When CaCd3InLiO6 (C2, #5) is calculated with r²SCAN, the total magnetic moment per formula unit is 0.00 Bohr magnetons.
When Mn2O4Si olivine is calculated with LDA (remark: in its own antiferromagnetic order), the magnetic moment is 0.00 μB/formula unit.
We ran PBEsol on Mn6GaGe (P4/mmm) (remark: not the ground state) and found that its magnetic moment per formula unit is 9.47 μB.
When PdTe2 (P-3m1) is calculated with r2SCAN+rVV10, the net moment is 0.00 μB/formula unit.
We ran HSE06 on BBe2LiO4 (I-42m, #121) and found that its total magnetic moment per formula unit is 0.00 Bohr magnetons.
We ran PBE on MoMn3B4 (Pm) and found that its net magnetic moment is 6.07 μB/formula unit.
We ran r²SCAN on ZrIr (Pnma) and found that its total magnetic moment is 0.00 μB per formula unit.
When Ir3Mn (P4/mmm, #123) is calculated with PBEsol (remark: not the ground state), the total magnetic moment per formula unit is 0.00 μB.